DFT results

* NaSn2(PO4)3 [R-3c], Sn on Na's site: r2SCAN with HSE06 band edges (remark: further charges may be stable) unpaired electron count at charge +3 0.00, unpaired electron count at charge +2 1, unpaired electron count at charge +1 0.00